{"formula": "Al2BP2As", "sg": "I-4m2", "xc": "MS2", "calculated bandgap energy [eV]": 1.2}
{"formula": "a-Si0.82P0.18O2.09", "xc": "r2SCAN+rVV10", "remark": "a learned potential made the glass", "glass-limit thermal conductivity at 300 K from Cahill's formula [W/mK]": 1.0, "Cahill-Pohl lower limit to the thermal conductivity at high T [W/mK]": 1.1, "compressional wave velocity [km/s]": 5.51, "transverse sound velocity [km/s]": 3.34}